formula	space group	system	theory	remark	result
MgFe3Cr8O16	P-4m2	-	r2SCAN+U	-	bulk over shear modulus 2.73; longitudinal sound speed 7.65 km/s; transverse sound speed 3.79 km/s; mean sound speed 4.26 km/s; Debye temperature 578 K; minimum lattice thermal conductivity 1.8 W/(m K)
HgIn4As4S	R3m, #160	-	DFT (PBEsol)	without LO-TO splitting	highest zone-center phonon frequency 300 cm-1
Li2AgAlF6	R3, #146	-	r2SCAN meta-GGA	-	hole mass (in the ab plane) 45 m_e; hole mass (along c) 32 m_e
Sr2PdPt2	Immm, #71	-	r2SCAN meta-GGA	metallic, and in good metals electrons carry most of the heat	electronic thermal conductivity by Wiedemann Franz at 300 K 32 W/(m K); bulk over shear modulus 2.58; longitudinal sound speed 3.66 km/s; transverse sound speed 1.85 km/s; mean sound speed 2.07 km/s; Debye temperature 217 K; minimum lattice thermal conductivity 0.50 W/(m K)
CaB12C2	Imma, #74	-	r2SCAN meta-GGA	-	electron mass (along c) 0.30 m_e; electron mass (along b) 0.31 m_e; electron mass (along a) 0.40 m_e
Cs2V5O13	I4mm, #107	-	r2SCAN meta-GGA	-	bulk modulus 19 GPa
Sr2RhO4	I4_1/acd, #142	neutral Sr vacancy, Sr-rich limit	r2SCAN meta-GGA	-	formation energy 7.2 eV
RhBe	Pm-3m	-	r2SCAN meta-GGA	-	phonon-limited resistivity at 300 K 6 μΩ cm
K2Ag2PuS4	C2/m, #12	-	r2SCAN meta-GGA	-	net magnetic moment 0.0 μB/atom
TiRhAl2	P-6m2	on the lattice of TiAgAl2	BEEF-vdW	-	lowest optical phonon at the zone centre (negative if imaginary) 102.1 cm⁻¹
Sr2Mg(OH)6	P2_1/c, #14	-	HSE06 hybrid DFT	-	calculated band gap 6.4 eV
ordered SiS0.5Se1.5	C2/m, #12	50% unlike-species pairs, C2/m ordering	HLE17	-	calculated band gap 2.7 eV
Cu2Cd0.125Zn0.875GeS4	Pmn2_1, #31	random substitutional alloy	r2SCAN meta-GGA	-	volume 19 Å³/atom
MgCuInS3	Cm, #8	-	HISS	-	calculated band gap 2.3 eV
Ag4TeS4	I4/m	-	r2SCAN meta-GGA	-	quadrupole coupling size (S) 9.37 MHz; highest NQR line (S) 5.14 MHz
PtScTaO6	P4_2nm, #102	-	r2SCAN meta-GGA	-	mean longitudinal polar phonon 73 meV